| Compound | Space group | Case | Functional | Result |
|---|---|---|---|---|
| MgY2Ni9 | No. 12 | La substituting for Y, 1-in-6 replacement | HSE06 hybrid DFT | density of electronic states g(E) within roughly 0.4 eV on either side of the Fermi level 0.275 states/eV per atom; spin polarization ratio near the Fermi energy 31.99 %; total spin moment per cell 15.98 Bohr magnetons; largest single-site spin moment (m_max) 0.950 Bohr magnetons |
| Zr3Ti2In3 | No. 193 | - | r2SCAN meta-GGA | electric field gradient Vzz at Zr -3.72 ×10²¹ V/m²; (Vxx − Vyy)/Vzz at the Zr site 0.56; absolute value of the nuclear quadrupole coupling constant of zirconium 15.8 MHz; max. NQR freq. (Zr) 4.50 MHz; electric field gradient Vzz at Ti -3.06 ×10²¹ V/m²; (Vxx − Vyy)/Vzz at the Ti site 0.00 |